Calculated properties

When triclinic C15H13F2NO4 in P-1 is calculated with r²SCAN+rVV10 shifted to the HSE06 gap, the refractive index at long wavelengths is 1.77, the electronic permittivity is 3.13, the refractive index at 589 nm is 1.84, the birefringence at long wavelengths is 0.389, the birefringence at 589 nm is 0.500 and the Abbe number is 12.

When cubic Rb2KLuI6 in Fm-3m is calculated with r²SCAN+rVV10, the band centre from the valence band top (filled shells, Lu 4f) is -4.11 eV, the electrons per atom (filled shells, I 5p) is 5.5 and the band centre from the valence band top (filled shells, I 5p) is -1.16 eV.